crystal & symmetry & functional & result \\
\hline
Pb3STe2 & I4/mmm & r2SCAN & cell volume (Z = 2) 387.6 Å³; volume per atom 32.30 Å³ \\
La3GaP4 & P21/m & r²SCAN+rVV10 & unit-cell volume 1954 Å³; number of formula units Z 10 \\
indium(I) oxide & Fd-3m & WC & conventional cell volume (24 atoms) 1440 Å³ \\
C12H14Cl2N6O4 & P-1 & r²SCAN+rVV10 & cell volume V 762.3 Å³; number of formula units Z 2 \\
CsAgLaCl5 & Ima2 & r²SCAN+rVV10 & volume of the conventional unit cell 889.3 Å³; number of formula units Z 4 \\
CsLuTe2 & R-3m & HSE06 & unit-cell volume (hexagonal axes, 12 atoms) 462.0 Å³ \\
Tl2Mn2NpSe4 & C2/m & r²SCAN+rVV10 & unit-cell volume (Z = 2) 471.8 Å³; volume per atom 26.21 Å³ \\
AcPo & Fm-3m & PBE & unit cell volume 323.3 Å³; number of atoms in the cell 8 \\
TiRu2PtAl2 & Cmmm & PBEsol & cell volume 165.3 Å³; number of atoms in the cell 12 \\
MgCo6Si4Ge2 & P3m1 & r2SCAN & unit cell volume 155.8 Å³; number of formula units Z 1; volume per atom 11.98 Å³ \\
Mg2SO & Cmmm & LDA & unit-cell volume (Z = 4) 268.8 Å³ \\
In2Al2PBi3 & P-4m2 & PET-OMAD-S (machine-learned potential) & unit-cell volume (8 atoms) 252.1 Å³ \\